Computed values

DFT (r2SCAN) gives wurtzite-derived Mg2SbN3 (space group Cmc21) a bandgap pressure coefficient αP of 30.8 meV/GPa, a calculated hydrostatic deformation potential of the gap (dE_g/dlnV) of -3.84 eV, a calculated slope of the minimum direct gap vs. ln(V/V0) of -3.84 eV and a B of 125 GPa.

DFT (r2SCAN) predicts that Li2CeTeO6 (space group R-3) has a Te 5p orbital occupancy per atom of 1.2, a tellurium 5p band centre (filled states only, valence band top at zero) of -4.76 eV, an O 2p orbital occupancy per atom of 4.9 and an oxygen 2p band centre (filled states only, valence band top at zero) of -1.83 eV.

DFT (r2SCAN) predicts that V2CoGa (space group P4/mmm) has a net magnetization of 0.00 μB/atom.

DFT (r2SCAN) gives La3Mg2Au3Al intermetallic (space group Amm2, No. 38) a lanthanum 5d density of states at the Fermi energy per eV per lanthanum atom of 1.06, a lanthanum 4f density of states at the Fermi energy per eV per lanthanum atom of 0.13, a gold 5d density of states at the Fermi energy per eV per gold atom of 0.058 and an aluminum 3p density of states at the Fermi energy per eV per aluminum atom of 0.64.

r2SCAN+D3(BJ) predicts that silicon ditelluride (space group Ibam, No. 72) ((001) biaxial strain, ε = +1.5%) has a strain energy of 1.128 meV atom⁻¹ and a mean biaxial stress (tension positive) of 0.329 GPa.

r2SCAN+U predicts that Sr6YMn(BO3)6 (space group P-1, No. 2) has a specific heat at constant volume at 298 K of 0.531 J/g·K.

r2SCAN+rVV10 with HSE06 band edges predicts that Te on Hg's site in HgCd3Te4 (space group I-42m) (in the growth that favours it most) (remark: further charges may be stable) has a formation energy with the Fermi level at midgap of 1.44 eV.

DFT (r2SCAN) gives the (221) surface of Ca8N5 (calcium nitride) (space group C2/m, No. 12) a surface formation energy of 0.59 J/m².

DFT (r2SCAN) predicts that MgIn3 intermetallic (space group Pm-3m, No. 221) has an ωp of 8.95 eV, a root-mean-square Fermi velocity of 15.0 ×10⁵ m/s and a ρλ of 9.47 ×10⁻¹⁶ Ω m².

r2SCAN+rVV10 gives Rb2PdBr3F (space group Amm2, No. 38) an effective electron mass in the b direction of 0.42 m_0, a c-axis electron effective mass of 0.84 m_0 and an a-axis electron effective mass of 8.2 m_0.

hybrid DFT (HSE06) gives AlSeBr7 (space group Pc, No. 7) a calculated Eg of 3.14 eV.

DFT (r2SCAN) gives Ag2Mo2O5(SeO3)2 (space group C2/c) a V/N of 13.7 A^3/atom.

r2SCAN+rVV10 shifted to the HSE06 gap gives NaPb2LaS4 (sodium lead lanthanum sulfide) (space group I4/mmm, No. 139) a n(0) of 3.01, an ion-clamped dielectric constant of 9.08, a refractive index at 589 nm of 3.60, a long-wavelength Δn of 0.043, a refractive-index anisotropy at 589 nm of 0.046 and a direct optical absorption onset E_onset at 1 μm⁻¹ of 1.51 eV.

DFT (PBEsol) predicts that Ti2Mo2CN (space group Imm2, No. 44) has a V/N of 12.4 A^3/atom.

BEEF-vdW gives Au10ZnAg intermetallic (space group C2/m, No. 12) a V/N of 18.3 A^3/atom.

r2SCAN+SOC predicts that Bi substituting for Sn (site 1 of 2) in Pd12AgSn3 (space group P4/mmm) (1 in 6) (remark: doubtful: it includes the strain energy of another functional's geometry) has an energy of substitution of 1.16 eV.

r2SCAN+rVV10 gives Tl2ScPaTe4 (space group P2/m) a ΔHf of -0.90 eV/atom.

r2SCAN+rVV10 predicts that Ba4As (barium arsenide) (space group Cm, No. 8) has a C46 of 1.3 GPa.

DFT (r2SCAN) gives YHf2Zn6 intermetallic (space group P6/mmm, No. 191) a R at λ = 450 nm of 41 %, a R at λ = 550 nm of 48 %, a R at λ = 633 nm of 53 % and a R at λ = 650 nm of 55 %.

PET-MAD-S 1.6 (machine-learned potential) gives Zn6Te5Se (space group Cm, No. 8) a bulk modulus B of 49 GPa.

DFT (r2SCAN) gives BaIr2Al9 intermetallic (space group P6/mmm, No. 191) an ωp of 3.27 eV, a root-mean-square Fermi velocity of 8.00 ×10⁵ m/s, a ρλ of 37.5 ×10⁻¹⁶ Ω m², a lowest plasma frequency ωp of 2.78 eV, a largest principal plasma frequency of 4.07 eV and a resistivity × MFP along the best axis of 26.0 ×10⁻¹⁶ Ω m².

DFT (PBEsol) predicts that Y2AuCd (space group Fm-3m) has a bulk modulus B of 79 GPa.

DFT (r2SCAN) gives Sc3Co2Ga4 (space group C2/m) a C44 of 56.2 GPa, a C55 of 38.2 GPa, a C66 of 70.8 GPa, a C15 of 0.8 GPa, a C25 of -1.3 GPa and a C35 of -29.1 GPa.

r2SCAN+rVV10 with HSE06 band edges predicts that a F(S) center in GeSiS3 (space group P21/c, No. 14) (on the 4e position, fractional coordinates 0.05, 0.66, 0.9) (remark: further charges may be stable) has a (+1/-1) defect level above the top of the valence band of 1.98 eV and a (+1/-1) defect level below the bottom of the conduction band of 0.92 eV.

r2SCAN+U predicts that Sr3BiMnO6 (strontium bismuth manganese oxide) (space group P21/c, No. 14) has a V/N of 15.3 A^3/atom.

SevenNet-0 (machine-learned potential) gives the (110) surface of Cr2FeAl intermetallic (space group F-43m, No. 216) (6.0-Å-thick slab) a surface formation energy of 2.28 J/m².

DFT (PBEsol) gives CrCo2Ge (chromium cobalt germanide) (space group P4/mmm, No. 123) (remark: without LO-TO splitting) a highest-frequency Γ mode without LO–TO splitting of 300 cm⁻¹.

DFT (r2SCAN) predicts that the (0001) surface of LiYbCu2P2 (space group P-3m1) (ending in half a plane of Li over Cu) has a mean tensile surface stress (τ11 + τ22)/2 of 0.9 N/m.

r2SCAN+rVV10 predicts that the (100) surface of niobium has a surface formation energy of 2.73 J/m². As measured, Nb (Im-3m) has a mean surface energy of 2.1 J/m² (high temperature, near melting point).

r2SCAN + SOC gives electrons as charge carriers in Ta3Sb(PO4)6 (space group R3, No. 146) (remark: The electrons are so heavy that they may hop rather than move in bands, which the calculation assumes) a Seebeck coefficient at 900 K and a carrier concentration of 1e+18 cm⁻³ of -776 μV/K, a Seebeck coefficient at 900 K and a carrier concentration of 1e+19 cm⁻³ of -577 μV/K, a Seebeck coefficient at 900 K and a carrier concentration of 1e+20 cm⁻³ of -378 μV/K and a Seebeck coefficient at 900 K and a carrier concentration of 1e+21 cm⁻³ of -175 μV/K.

hybrid DFT (HSE06) predicts that a vacancy of Hf next to interstitial Li in monoclinic HfO2 (space group P21/c) has a total magnetic moment in charge state -1 of 0 μ_B.

DFT (r2SCAN) gives Ba3Sr8Ca3 intermetallic (space group C2/m, No. 12) a ρλ figure of merit along the worst transport axis of 101 ×10⁻¹⁶ Ω m² and a spin polarization of the current of -12 %.